| Formula | Space group | Theory | Result |
|---|---|---|---|
| KI2O5F | Pc | r2SCAN+rVV10, harmonic, at constant volume | molar heat capacity at constant volume at 298 K (harmonic, r²SCAN) 181.8 J/(mol K) |
| AlTm2Ge2 | P4/mbm | PBEsol, quasi-harmonic to first order, at constant pressure, with the electrons' part, if any | C_p at 300 K (PBEsol) 123.0 J/(mol K) |